DFT results

We ran PBEsol on ZrTiNi₄ [Cmmm] and found that its volume of the unit cell is 155.6 Å³ and its number of atoms in the cell is 12.

When GeS2 [P42/nmc] is calculated with PBE+D3(BJ), the cell volume V (Z = 2) is 131.1 Å³.

We ran PBEsol on Li₂ZrSiO₅ [P4/nmm] and found that its cell volume V is 196.3 Å³ and its number of formula units Z is 2.

We ran GFN1-xTB (tight binding) on MoSSe [P-3m1] (remark: doubtful: it relaxed to a cell whose proportions differ from the given one's by over 8%) and found that its volume of the unit cell is 114.7 Å³ and its number of formula units Z is 2.

We ran PBEsol on Rh₄Pt [I4/m] and found that its volume of the conventional unit cell is 138.0 Å³, its number of formula units Z is 2 and its volume per atom is 13.80 Å³.

We ran r2SCAN on Ba3Ti2O6 [I4/mmm] and found that its volume of the unit cell (22 atoms) is 345.3 Å³ and its volume per atom is 15.70 Å³.

We ran r2SCAN on Rb₄LiF₆ [Cc] and found that its cell volume is 944.7 Å³ and its number of formula units Z is 4.

We ran r2SCAN+rVV10 on silver chloride [F4̄3m] and found that its conventional cell volume is 209.4 Å³ and its number of atoms in the cell is 8.

When ScAuIn [P-62m] is calculated with HSE06, the volume of the conventional unit cell (Z = 3) is 183.9 Å³.

When Ba2Au4Zn3Ga [P-4m2] is calculated with MACE-MPA-0 (machine-learned potential), the unit cell volume is 235.4 Å³ and the number of formula units Z is 1.

When WC-type TaC [P-6m2] is calculated with r2SCAN, the cell volume is 23.00 Å³, the number of atoms in the cell is 2 and the volume per atom is 11.50 Å³.

When Ir₅ZnAl₄ [P4/mmm] is calculated with PBEsol, the unit-cell volume is 133.4 Å³ and the number of atoms in the cell is 10.